DFT-HSE06 predicts that CoZn₂MnSe₄ (space group P4̄2m, no. 111) has a cell volume of 194.3 Å³ and a number of atoms in the cell of 8. DFT-HSE06 gives Ga₃Pt₅ (space group Pbam, no. 55) a cell volume of 237.3 Å³, a number of atoms in the cell of 16 and a volume per atom of 14.83 Å³. HSEsol gives SnTi₂ (space group P6̄2m, no. 189) a cell volume (Z = 2) of 107.5 Å³. DFT-PBEsol predicts that HgZnMgTe₃ (space group Imm2, no. 44) has a cell volume (12 atoms) of 381.8 Å³.